Computed values

1. (001) Gd₂CoGe₂ surface [C2/m], Gd termination above Ge: r²SCAN sphere-integrated magnetic moment of the topmost gadolinium atoms 7.11 μ_B, sphere-integrated magnetic moment of the topmost cobalt atoms 1.43 μ_B
2. MnGa2F6 [C2/c], (010) surface, ending in 2 F over 2 F: r2SCAN+U sphere-integrated magnetic moment of the topmost manganese atoms 4.14 μ_B
3. Ni₂V₂O₇ (nickel pyrovanadate) [P2₁/c], (001) slab, O (out of NiVO) termination above a half layer of O, NiV (out of NiVO) and O: r2SCAN+U sphere-integrated magnetic moment of the topmost nickel atoms 1.61 μ_B
4. EuPdIn2 [Cmcm], (021) surface, ending in Eu over In: r²SCAN sphere-integrated magnetic moment of the topmost europium atoms 6.87 μ_B